When LaSnBi (P4/nmm, no. 129) (partner: MgO(001)) is calculated with r2SCAN+rVV10, the W_adh with MgO(001) (DFT, r²SCAN+rVV10) is 0.47 J/m².